DFT results

Mg1 Mn2 Ni9 (space group P4/mmm, no. 123); r2SCAN meta-GGA; 3d-projected electron count per Mn site in the occupied bands: 5.7; centroid of the occupied Mn 3d PDOS (EF = 0): -2.55 eV; 3d-projected electron count per Ni site in the occupied bands: 8.9; centroid of the occupied Ni 3d PDOS (EF = 0): -2.00 eV
Ba3AlO4F (space group Pnma); r2SCAN meta-GGA; 5p-projected electron count per Ba site in the occupied bands: 5.9; normalized first moment of the occupied Ba 5p projected density of states about the VBM: -10.66 eV; 3p-projected electron count per Al site in the occupied bands: 0.7; normalized first moment of the occupied Al 3p projected density of states about the VBM: -2.31 eV; 2p-projected electron count per O site in the occupied bands: 5.4; normalized first moment of the occupied O 2p projected density of states about the VBM: -1.16 eV
Cr1 V2 Zn1 (space group P4/mmm, no. 123); r2SCAN meta-GGA; 3d-projected electron count per V site in the occupied bands: 4.0; centroid of the occupied V 3d PDOS (EF = 0): -1.73 eV; 3d-projected electron count per Cr site in the occupied bands: 5.3; centroid of the occupied Cr 3d PDOS (EF = 0): -1.85 eV; 3d-projected electron count per Zn site in the occupied bands: 9.9; centroid of the occupied Zn 3d PDOS (EF = 0): -7.24 eV
Se2S (space group P1); r2SCAN+rVV10; 4p-projected electron count per Se site in the occupied bands: 4.0; normalized first moment of the occupied Se 4p projected density of states about the VBM: -3.10 eV; 3p-projected electron count per S site in the occupied bands: 4.2; normalized first moment of the occupied S 3p projected density of states about the VBM: -3.47 eV